First-principles data

Calculations on P-421m BaSe3(001) on Fm-3m CsH(100) with r2SCAN+rVV10 yield a work of separation of 0.58 J/m², a shortest distance across of 1.48 Å and an interface dipole of 2.16 eV. With r2SCAN+U+rVV10, we obtain for PuTiCl6 in C2/m an electron mass within layers of 3.3 m_e, an electron density of states mass of 3.6 m_e, an effective density of conduction states at 300 K of 1.7e+20 per cm³, a distance to the next conduction band of its spin of 0.07 eV, a distance to the conduction bottom of the other spin of 0.85 eV and a hole mass within layers of 45 m_e.